DFT results

Eliashberg theory (on r²SCAN's linear response, with PBEsol's spin-orbit correction) run on Ge3Te4 [R-3m, no. 166], spin-orbit: if heavy finished: r2SCAN superconducting transition temperature from isotropic Eliashberg theory including any spin-orbit correction = 5.1 K, anisotropic Migdal–Eliashberg critical temperature T_c (r²SCAN, SOC-corrected where applicable) = 5.4 K, EPC constant λ = 1.03, ω_ln = 7.1 meV, electronic heat capacity coefficient calculated with r2SCAN, after any correction for spin-orbit interaction = 20.96 mJ/(mol K²), defect-free London length λ_L calculated with r2SCAN, including the spin-orbit correction if any = 74 nm